Computed values

HSE gives MgZn4O5 (space group P3m1) a lattice thermal conductivity along a at 300 K by the Boltzmann equation in HSE06 of 40.88 W/(m K), a lattice thermal conductivity along b at 300 K by the Boltzmann equation in HSE06 of 40.88 W/(m K), a lattice thermal conductivity along c at 300 K by the Boltzmann equation in HSE06 of 21.89 W/(m K), a free path beyond which half of the heat is carried at 300 K by the Boltzmann equation in HSE06 of 126.0 nm, a mean lattice thermal conductivity with one isotope of each element at 300 K by the Boltzmann equation in HSE06 of 37.69 W/(m K) and a share of the heat-carrying phonons' scattering that is by four-phonon collisions at 300 K by the Boltzmann equation in HSE06 of 8.1 %.
r²SCAN predicts that Mg2CoH5 (space group P4/nmm) has a highest polar longitudinal frequency of 1971 cm-1.
r²SCAN predicts that Ca2Rh5Ga2Ge (space group P4/mbm, tetragonal) has an interband ε2 (0.5 eV) of 48, an interband ε2 (0.75 eV) of 38, an interband ε2 (1 eV) of 25, an interband ε2 (1.25 eV) of 20, an interband ε2 (1.5 eV) of 20 and an interband ε2 (2 eV) of 18.
r²SCAN predicts that Ta3Nb2W4 (space group C2/m) has an elastic constant (C46) of -1.2 GPa.
r2SCAN+U+rVV10 gives HgCrBr3 (space group R-3, rhombohedral) a formation energy of -0.7 eV per atom.
r2SCAN+rVV10 with HSE06 band edges predicts that F-43m AlSb(100) on P42/mnm FeGa3(001) has a valence offset (film less substrate) of 0.260 eV and a conduction offset (film less substrate) of 0.893 eV.
r²SCAN predicts that AgTa3O8 (space group Ibam, orthorhombic) has a bulk modulus of 219 GPa.
rev-vdW-DF2 predicts that V3GaN (space group Cmcm) has a density of states within about 0.4 eV of the Fermi level of 0.760 states/eV per atom.